## V-Mn-Fe compound V9Mn8Fe2 (I4/mmm, #139), (116) slab
r2SCAN results
surface energy per unit area: 2.51 J/m2